First-principles data

When Ni2Pd5Au2 (P-1, #2) is calculated with r2SCAN, the volume of the conventional unit cell is 132.9 Å³ and the number of atoms in the cell is 9.
We ran PET-MAD-S 1.6+D3(BJ) (machine-learned potential) on In7AlP8 (F-43m, #216) and found that its volume of the conventional unit cell is 1578 Å³ and its number of formula units Z is 4.
When AgCu2Al3 (C2, #5) is calculated with PET-OMat-S (machine-learned potential), the volume of the conventional unit cell is 176.1 Å³ and the number of formula units Z is 2.
We ran PBEsol on In4Ni4Bi3Sb (P-43m, #215) and found that its volume of the conventional unit cell is 251.1 Å³, its number of formula units Z is 1 and its volume per atom is 20.93 Å³.
When Rb2(N3)Cl (C2/m, #12) is calculated with r2SCAN+rVV10, the volume of the conventional unit cell (Z = 2) is 310.6 Å³ and the volume per atom is 25.88 Å³.
We ran r2SCAN+rVV10 on AgAuInAlTe4 (I-4) and found that its volume of the conventional unit cell is 503.4 Å³ and its number of atoms in the cell is 16.
When PSCl (P21/c, #14) is calculated with HSE06+D3, the volume of the conventional unit cell is 291.7 Å³ and the number of atoms in the cell is 12.
When FePt2Pd (Pmmm, #47) is calculated with EAM (force field), the volume of the conventional unit cell (Z = 1) is 55.26 Å³ and the volume per atom is 13.81 Å³.
When Fe2PdAg (P4/nmm, #129) is calculated with r2SCAN, the volume of the conventional unit cell is 224.8 Å³, the number of atoms in the cell is 16 and the volume per atom is 14.05 Å³.
When Cs3RbN6Cl2 (P4) is calculated with r2SCAN, the volume of the conventional unit cell is 305.1 Å³ and the number of formula units Z is 1.
We ran PET-OMat-S (machine-learned potential) on Ni5Mg4Ga (P4/m, #83) and found that its volume of the conventional unit cell (Z = 1) is 136.7 Å³ and its volume per atom is 13.67 Å³.
When NaLaS2 (Fd-3m, #227) is calculated with r2SCAN, the volume of the conventional unit cell is 1652 Å³, the number of atoms in the cell is 64 and the volume per atom is 25.82 Å³.
We ran r2SCAN on ZrNi2B2C (I4/mmm) and found that its volume of the conventional unit cell (Z = 2) is 120.8 Å³.
When ZrSiSe (P4/nmm, #129) is calculated with r2SCAN, the volume of the conventional unit cell is 112.4 Å³ and the number of atoms in the cell is 6.
We ran r2SCAN on CaAu2In (P63/mmc, #194) and found that its volume of the conventional unit cell (Z = 2) is 177.8 Å³.
When Pt2Tl3 (P-3m1, #164) is calculated with AM05, the volume of the conventional unit cell (5 atoms) is 109.4 Å³.
When ScGaB2N4 (Amm2, #38) is calculated with AM05, the volume of the conventional unit cell is 143.0 Å³, the number of formula units Z is 2 and the volume per atom is 8.940 Å³.
When rhombohedral Bi is calculated with PET-OMAD-S (machine-learned potential), the volume of the conventional unit cell (hexagonal axes) is 206.4 Å³ and the number of atoms in the cell is 6.
We ran PET-OMat-S (machine-learned potential) on Au2AgZn (P4/mmm, #123) and found that its volume of the conventional unit cell is 68.10 Å³, its number of formula units Z is 1 and its volume per atom is 17.02 Å³.
When Fe2PBi (P-6m2, #187) is calculated with CHGNet 0.3.0 (machine-learned potential), the volume of the conventional unit cell (Z = 1) is 64.71 Å³ and the volume per atom is 16.18 Å³.
When ScInS2 (R3m, #160) is calculated with HSE06, the volume of the conventional unit cell (hexagonal axes, 12 atoms) is 273.0 Å³ and the volume per atom is 22.75 Å³.
We ran PBEsol on Cd3Hg3Se5Te (P3m1, #156) and found that its volume of the conventional unit cell (12 atoms) is 354.6 Å³ and its volume per atom is 29.55 Å³.
We ran r2SCAN+U on MnTiO4 (P21/c, #14) and found that its volume of the conventional unit cell is 118.4 Å³, its number of formula units Z is 2 and its volume per atom is 9.870 Å³.
We ran SevenNet-0 (machine-learned potential) on hexagonal WC (P-6m2) and found that its volume of the conventional unit cell (Z = 1) is 21.15 Å³.